First-principles data

| compound | space group | system | functional | remark | net spin moment of the cell [μB] | largest spin moment on one atom [μB] |
|---|---|---|---|---|---|---|
| WMoS₂Se₂ | P3m1 | Sb_Se (next to 3 Mo), 1 out of 8 | TPSS | doubtful: the moment doesn't fit the electron count, so bands are partly filled on this k-mesh | 0.807 | 0.106 |
| SrZnC₂N₄ | P2₁/m | Se_N (site 2 of 3), 1 out of 16 | PBEsol | - | 1 | 0.175 |